DFT results

At the PET-OMat-S (machine-learned potential) level, Ir3PtAl4 (space group R-3m) shows a unit-cell volume (hexagonal axes, Z = 3) of 336.1 Å³.
At the PET-MAD-S 1.6+D3(BJ) (machine-learned potential) level, calcium dicarbide-III shows a unit-cell volume (12 atoms) of 194.4 Å³.
According to GFN1-xTB (tight binding), h-boron nitride (space group P6$_{3}$/mmc) has a unit-cell volume (4 atoms) of 36.76 Å³ and a volume per atom of 9.190 Å³.
At the DFT (PBEsol) level, tetragonal Hg$_{3}$SnSe$_{2}$Te$_{2}$ (space group P4/mmm) shows a unit-cell volume (8 atoms) of 207.3 Å³.
At the SCAN0 level, Sc3AlN4 (space group Cmmm) shows a unit-cell volume of 169.2 Å³ and a number of formula units Z of 2.
At the DFT (PBEsol) level, InI (space group Cmcm) shows a unit-cell volume (8 atoms) of 275.1 Å³.
At the r²SCAN+rVV10 level, La4GaSbO (space group Cmcm) shows a unit-cell volume (Z = 4) of 792.4 Å³.
At the DFT (r2SCAN) level, SrMg2N2 (space group P-3m1) shows a unit-cell volume of 71.66 Å³ and a number of formula units Z of 1.
At the DFT-LDA level, Rb4I7Cl (space group Amm2) shows a unit-cell volume of 1015 Å³ and a number of atoms in the cell of 24.
At the MACE-MPA-0 (machine-learned potential) level, orthorhombic Hf$_{3}$Ti$_{2}$In$_{3}$ (space group Immm) shows a unit-cell volume (Z = 2) of 330.7 Å³.
At the DFT (PBEsol) level, hexagonal TiWN$_{2}$ (space group P$\bar{6}$m2) shows a unit-cell volume (4 atoms) of 44.72 Å³ and a volume per atom of 11.18 Å³.
At the PET-OMAD-S (machine-learned potential) level, Hg4SnSe2Te3 (space group Imm2) shows a unit-cell volume of 518.2 Å³, a number of formula units Z of 2 and a volume per atom of 25.91 Å³.
According to PBE0, orthorhombic HfI$_{2}$Br (space group Amm2) has a unit-cell volume of 712.5 Å³, a number of formula units Z of 4 and a volume per atom of 44.53 Å³.
At the PET-OMat-S (machine-learned potential) level, orthorhombic WAlSb (space group Fmm2) shows a unit-cell volume (Z = 4) of 209.0 Å³.
At the hybrid DFT (HSE06) level, Ba3Hf2O7 (space group I4/mmm) shows a unit-cell volume (Z = 2) of 379.0 Å³ and a volume per atom of 15.79 Å³.
At the DFT (PBEsol) level, Ag6InGe (space group Fmmm) shows a unit-cell volume (Z = 4) of 556.8 Å³.
According to r²SCAN+SOC, hexagonal wolfram (W) (space group P6/mmm) has a unit-cell volume of 48.93 Å³ and a number of atoms in the cell of 3.
At the MACE-MPA-0 (machine-learned potential) level, Nb2Rh2In (space group I4/mmm) shows a unit-cell volume of 168.6 Å³ and a number of atoms in the cell of 10.
At the DFT (PBEsol) level, La2SnN2S2 (space group P-6m2) shows a unit-cell volume (7 atoms) of 140.3 Å³ and a volume per atom of 20.04 Å³.
According to vdW-DF3-opt1, monoclinic Sr$_{2}$MgSn$_{3}$ (space group Cm) has a unit-cell volume of 352.0 Å³ and a number of atoms in the cell of 12.
At the DFT (PBEsol) level, CaMg2Sb2 (space group P-3m1) shows a unit-cell volume (5 atoms) of 139.3 Å³ and a volume per atom of 27.87 Å³.
According to DFT (PBEsol), CuTlO2 (space group R-3m) has a unit-cell volume (hexagonal axes, 12 atoms) of 144.8 Å³.
According to DFT (r2SCAN), hexagonal Nb$_{3}$Co$_{2}$In$_{3}$ (space group P$\bar{6}$2m) has a unit-cell volume (Z = 1) of 138.1 Å³.
At the PET-MAD-S 1.6 (machine-learned potential) level, monoclinic Y$_{2}$Al$_{3}$BN$_{6}$ (space group Cm) shows a unit-cell volume of 293.6 Å³, a number of formula units Z of 2 and a volume per atom of 12.23 Å³.